{"compound": "bilayer ZrI2", "method": "r²SCAN+rVV10", "remark": "this method failed a lab check: normal stiffness", "normal stiffness [GPa/nm]": 41.0}
{"compound": "bilayer CrPS4", "method": "r²SCAN+rVV10", "normal stiffness [GPa/nm]": 48.9, "shear stiffness [GPa/nm]": 17.6, "gap between the layers' outermost nuclei [Å]": 2.495}